{"formula": "Cu4In4Se7S", "sg": "No. 44", "case": "-3.6% uniaxial deformation along [010]", "xc": "r2SCAN", "longest distance from In to its first shell of neighbours [Å]": 2.615, "mean transverse strain [%]": 1.170}
{"formula": "In4BAs2PSb2", "sg": "No. 8", "case": "(001) biaxial strain, ε = -0.8%", "xc": "r2SCAN", "longest distance from In to its first shell of neighbours [Å]": 2.838, "strain normal to the (001) plane [%]": 0.614}